DFT results

DFT (r2SCAN) gives palmierite-type Sr3V2O8 (face: (0 0 1)) a proportion of the equilibrium crystal habit covered by {001} faces of 2 %. DFT (r2SCAN) predicts that Na4US5 [I4/m] has a proportion of the equilibrium crystal habit covered by {001} faces of 29 %. r2SCAN+rVV10 predicts that kesterite Cu2ZnSnSe4 [I-4] has a proportion of the equilibrium crystal habit covered by {001} faces of 0.0 %. r2SCAN+rVV10 predicts that BaPtSn3 [I4mm] has a proportion of the equilibrium crystal habit covered by {001} faces of 0.6 %.